Simulation summary

r2SCAN+rVV10 gives CrPuO6 (C2) an E_vac − E_CBM (monolayer) of 6.61 eV, a M_tot (monolayer) of 2 μB per formula unit, a monolayer thickness t (top to bottom atomic plane) of 2.55 angstrom, a bulk interlayer spacing of 4.22 angstrom and a shortest distance between atoms in adjacent layers of 2.79 angstrom.
r2SCAN+rVV10 predicts that TaOBr2 (C2/m) has an E_vac − E_CBM (monolayer) of 4.47 eV, a monolayer thickness t (top to bottom atomic plane) of 4.23 angstrom, a bulk interlayer spacing of 6.77 angstrom and a shortest distance between atoms in adjacent layers of 3.70 angstrom.